Calculated properties

We ran DFT (r2SCAN) on Sn₂Cu₂Y(102) surface (space group No. 129) (outermost layer Cu, subsurface Y) and found that its E_vac − EF is 4.20 eV.